Computed values

| Crystal | Symmetry | Functional | Result |
|---|---|---|---|
| ordered Au₂Al₀.₅Ga₀.₅ | Pmc2₁, #26 | HSE06 hybrid DFT | conventional cell volume 202.1 Å³; number of atoms in the cell 12; volume per atom 16.84 Å³ |
| In₃Ga₂AlSb₆ | Cm, #8 | PET-OMAD-S (machine-learned potential) | conventional cell volume 757.5 Å³; number of atoms in the cell 24 |